First-principles data

[DFT (r2SCAN)] La2Rh (space group Pnma): Rh-site V_zz = 20.5 ×10²¹ V/m², η_Q(Rh) = 0.53
[r2SCAN+rVV10] film of V₃Sn(100) [Pm3̄n] on Ag₂BaGeS₄(001) [I4̄2m] (remark: this method failed a lab check: work of separation): work of separation = 1.98 J m⁻²
[r2SCAN with HSE06 band edges] crystalline TiN/a-HfSiO₄ interface, with 2 interfacial O atoms per nm² (remark: a learned potential made the glass; doubtful): φ_Bp = 3.939 eV
[r2SCAN+rVV10] PtSe2 (space group Pbca): occupation n_5d per Pt atom = 8.7, Pt 5d-band center vs. VBM (occupied states) = -2.99 eV, occupation n_4p per Se atom = 4.2, Se 4p-band center vs. VBM (occupied states) = -4.17 eV